Within r²SCAN + spin-orbit coupling, the cesium cadmium rhodium fluoride CsCdRhF6 (Imma) is found to have a magnitude of the valence-band spin splitting of 0.00 meV, a valence-band spin-splitting coefficient α of 0.00 eV Å, a spin splitting of the conduction band of 0.00 meV and a spin-splitting coefficient α for conduction electrons of 0.00 eV Å. Cl3La2O (C2/m) was studied in r²SCAN + spin-orbit coupling, where its magnitude of the valence-band spin splitting equals 0.00 meV, its valence-band spin-splitting coefficient α equals 0.00 eV Å, its spin splitting of the conduction band equals 0.00 meV and its spin-splitting coefficient α for conduction electrons equals 0.00 eV Å. Li7O8RbSi2 (C2/m) was studied in r²SCAN + spin-orbit coupling, where its magnitude of the valence-band spin splitting equals 0.00 meV, its valence-band spin-splitting coefficient α equals 0.00 eV Å, its spin splitting of the conduction band equals 0.00 meV and its spin-splitting coefficient α for conduction electrons equals 0.00 eV Å. the francium sodium tantalum selenide FrNa2TaSe4 (I-42m) was studied in r²SCAN + spin-orbit coupling, where its magnitude of the valence-band spin splitting equals 7 meV, its spin splitting of the conduction band equals 2 meV and its spin-splitting coefficient α for conduction electrons equals 0.06 eV Å. Within r²SCAN + spin-orbit coupling, the magnesium indium tantalum oxide Mg2InTaO6 (R3) is found to have a magnitude of the valence-band spin splitting of 38 meV, a spin splitting of the conduction band of 16 meV and a spin-splitting coefficient α for conduction electrons of 0.20 eV Å. the thallium lead mercury oxide Tl2PbHgO2 (P2_1/m) was studied in r²SCAN + spin-orbit coupling, where its magnitude of the valence-band spin splitting equals 0.00 meV, its valence-band spin-splitting coefficient α equals 0.00 eV Å, its spin splitting of the conduction band equals 0.00 meV and its spin-splitting coefficient α for conduction electrons equals 0.00 eV Å. H3O9P3Sc2 (P6_3/m) was studied in r²SCAN + spin-orbit coupling, where its magnitude of the valence-band spin splitting equals 0.00 meV, its valence-band spin-splitting coefficient α equals 0.00 eV Å, its spin splitting of the conduction band equals 0.00 meV and its spin-splitting coefficient α for conduction electrons equals 0.00 eV Å. the rubidium aluminum thorium sulfide RbAlThS4 (P2_1/m) was studied in r²SCAN + spin-orbit coupling, where its magnitude of the valence-band spin splitting equals 0.00 meV, its valence-band spin-splitting coefficient α equals 0.00 eV Å, its spin splitting of the conduction band equals 0.00 meV and its spin-splitting coefficient α for conduction electrons equals 0.00 eV Å. Within r²SCAN + spin-orbit coupling, Bi2IrS4Br (C2/m) is found to have a magnitude of the valence-band spin splitting of 0.00 meV, a valence-band spin-splitting coefficient α of 0.00 eV Å, a spin splitting of the conduction band of 0.00 meV and a spin-splitting coefficient α for conduction electrons of 0.00 eV Å. Within r²SCAN + spin-orbit coupling, C12H6Cl2N4O5 (P-1) is found to have a magnitude of the valence-band spin splitting of 0.00 meV, a valence-band spin-splitting coefficient α of 0.00 eV Å, a spin splitting of the conduction band of 0.00 meV and a spin-splitting coefficient α for conduction electrons of 0.00 eV Å. Within r²SCAN + spin-orbit coupling, Ca2B2O5 (P212121) is found to have a magnitude of the valence-band spin splitting of 1 meV and a spin splitting of the conduction band of 0.00 meV. Ag2SeCl (P21/c) was studied in r²SCAN + spin-orbit coupling, where its magnitude of the valence-band spin splitting equals 0.00 meV, its valence-band spin-splitting coefficient α equals 0.00 eV Å, its spin splitting of the conduction band equals 0.00 meV and its spin-splitting coefficient α for conduction electrons equals 0.00 eV Å.